With r²SCAN, we obtain for Hf2FeCoIr2Ga2 (space group #115) a shear modulus G of 71.8 GPa, an E-modulus of 186 GPa, a Poisson's ratio of 0.30, a calculated density of 13.9 g/cm³, a bulk modulus B of 154 GPa and a universal anisotropic index of 1.1. Calculations on Sc3Ge (space group Pm-3m) with SevenNet-0 (machine-learned potential) yield a formation energy from the elements of -0.5 eV atom⁻¹. Calculations on ScInTe3 (space group #36) with r²SCAN+rVV10 yield a r2SCAN phonon thermal conductivity in the a direction at 300 K from Boltzmann transport theory of 4.12 W/(m·K), a b-axis κl at T = 300 K obtained by solving the BTE with the r²SCAN functional of 0.65 W/(m·K), a lattice thermal conductivity along the c axis at 300 K (BTE, r2SCAN) of 2.94 W/(m·K), a Λ at κ_cum/κL = 0.5 (r2SCAN phonon BTE, 300 K) of 52.8 nm, an average LTC at 300 K excluding isotope scattering, from r2SCAN Boltzmann transport calculations of 2.60 W/(m·K) and a fractional four-phonon contribution to the inverse lifetime of heat-carrying phonons at 300 K from Boltzmann transport theory at the r2SCAN level of 10.7 %. With r²SCAN, we obtain for Zr4CN (space group #74) a Bader volume averaged over Zr sites of 18.3 Å3, a Bader volume averaged over C sites of 15.1 Å3 and a Bader volume averaged over N sites of 12.7 Å3. Calculations on CeNi (space group Cmcm) with r²SCAN yield a Ce 5d PDOS per atom integrated over occupied states of 2.6, a DOS-weighted average of E − EF over occupied Ce 5d states of -2.04 eV, a Ce 4f PDOS per atom integrated over occupied states of 1.1, a DOS-weighted average of E − EF over occupied Ce 4f states of -0.59 eV, a Ni 3d PDOS per atom integrated over occupied states of 8.8 and a DOS-weighted average of E − EF over occupied Ni 3d states of -2.11 eV. Calculations on Heusler ScPd2Pb with r²SCAN yield a N(EF) of 0.44 per eV per atom. With HSE06 with spin–orbit coupling, we obtain for electrons in orthorhombic Ca2Sn a thermoelectric power (TEP) at 300 K with doping of 1e+18 per cubic centimetre of -436 μV K⁻¹, a thermoelectric power (TEP) at 300 K with doping of 1e+19 per cubic centimetre of -257 μV K⁻¹, a thermoelectric power (TEP) at 300 K with doping of 1e+20 per cubic centimetre of -122 μV K⁻¹ and a thermoelectric power (TEP) at 300 K with doping of 1e+21 per cubic centimetre of -34 μV K⁻¹. Calculations on SbTe (space group #164) with r²SCAN+rVV10 yield a calculated Eg of 0.0 eV. Calculations on antisite As on the In sublattice in InAl2As3 (space group #9) (in the growth that favours it most) with r²SCAN+rVV10 with HSE06 band edges yield a formation energy in the +2 charge state with the Fermi level at the valence band maximum of 0.29 eV, a formation energy in the +1 charge state with the Fermi level at the valence band maximum of 0.71 eV, a formation energy in the 0 charge state with the Fermi level at the valence band maximum of 1.57 eV, a formation energy in the -1 charge state with the Fermi level at the valence band maximum of 3.51 eV and a formation energy in the -2 charge state with the Fermi level at the valence band maximum of 5.54 eV. With r²SCAN, we obtain for Rb3Pa2H2O5 (space group I4/mmm) a magnetic moment of 0.1 μB per atom. With r²SCAN with spin–orbit coupling, we obtain for electrons in BaMg2Bi2 (space group #164) (remark: The undoped crystal's own electrons and holes change the coefficient by 10 μV/K or more up to 10¹⁸ per cm³ at 600 K and up to 10¹⁹ at 900 K, and the second set's often at heavier doping and lower temperature too. Those values hang on the gap, and on giving electrons and holes the same relaxation time. r2SCAN usually makes a gap too narrow. HSE06 gives these bands a gap of 0.50 eV) a thermoelectric power (TEP) at 300 K with doping of 1e+18 per cubic centimetre of -526 μV K⁻¹, a thermoelectric power (TEP) at 300 K with doping of 1e+19 per cubic centimetre of -330 μV K⁻¹, a thermoelectric power (TEP) at 300 K with doping of 1e+20 per cubic centimetre of -150 μV K⁻¹ and a thermoelectric power (TEP) at 300 K with doping of 1e+21 per cubic centimetre of -41 μV K⁻¹. Calculations on BaWO3(SeO3) (space group #14) with r²SCAN yield a conduction-band density-of-states effective mass of 2.8 mₑ, a CB effective density of states at 300 K of 1.2e+20 cm^-3, an energy of the next conduction band above the lowest one of 0.00 eV, a valence-band hole effective mass of 3.7 mₑ, a hole density-of-states effective mass of 11 mₑ and an effective density of states at the valence band edge at 300 K of 8.8e+20 cm^-3. With r²SCAN+U shifted to the HSE06 gap, we obtain for Sr3NiScO6 (space group #15) a refractive index in the long-wavelength limit of 2.04, an electronic contribution to the dielectric constant of 4.16, an index of refraction n for 589 nm light of 2.15, a Δn (long-wavelength limit) of 0.216, a birefringence at 589 nm of 0.327 and an optical absorption edge at 1 μm⁻¹ (direct transitions only) of 2.38 eV. With r²SCAN+U+rVV10, we obtain for MnGeTeO6 (space group #149) a cell volume per atom of 13 A^3/atom. Calculations on CuMnVO4(1 1 1) (space group #63) (terminated by a half-occupied layer of Mn over O) with r²SCAN+U yield a local magnetic moment of the topmost Mn atoms of 3.91 μ_B. With perturbation theory (r²SCAN), we obtain for Tl2ZnSiTe4 (space group #121) (temperature: 600, bands: hse06, carriers: electrons, doping: 19) an ion-clamped dielectric constant passed to AMSET of 11.1. With r²SCAN+rVV10, we obtain for Cs5KI6 (space group C2/m) a formation energy relative to the convex hull of 41 meV atom⁻¹, a cohesive energy (E_coh) of 2.87 eV atom⁻¹, a calculated density of 3.74 g/cm³ and a ΔEf with SOC of -1.730 eV atom⁻¹. With r²SCAN+rVV10, we obtain for C10H24CdCl2N4S2 (space group #2) a Cd-site Vzz of -5.40 ×10²¹ V/m², a Cd-site field-gradient asymmetry parameter of 0.28, a S-site Vzz of 20.8 ×10²¹ V/m², a S-site field-gradient asymmetry parameter of 0.22, a magnitude of the S quadrupole coupling constant of 35.0 MHz and a highest S NQR frequency of 17.6 MHz. Calculations on Hf2ON2 (space group #1) with r²SCAN yield a shear modulus G of 109 GPa, an E-modulus of 281 GPa, a Poisson's ratio of 0.29, a calculated density of 10.5 g/cm³, a bulk modulus B of 226 GPa and a universal anisotropic index of 0.03. With r²SCAN, we obtain for Bi2AmO4I (space group #123) a Bi-site Vzz of -18.2 ×10²¹ V/m², a Bi-site field-gradient asymmetry parameter of 0.00, a magnitude of the Bi quadrupole coupling constant of 186 MHz, a highest Bi NQR frequency of 31.0 MHz, an O-site Vzz of 6.87 ×10²¹ V/m² and an O-site field-gradient asymmetry parameter of 0.79. With r²SCAN, we obtain for CaLa3Si8 (space group P-4m2) a resistivity × MFP, worst axis of 28.1 ×10⁻¹⁶ Ω m². With r²SCAN, we obtain for CoNiAl2 (space group #123) a real part of the dielectric function at 633 nm of 0.86 and an imaginary part of the relative permittivity at 633 nm of 11. Calculations on Sc2Tc3Fe (space group P63/mmc) with r²SCAN yield a shear modulus G of 55 GPa and an E-modulus of 149 GPa. Calculations on BaSrSe2O8 (space group #164) with r²SCAN+D3(BJ)-ATM (remark: doubtful) yield a hole effective mass mh* harmonically averaged over directions of 3.004 mₑ.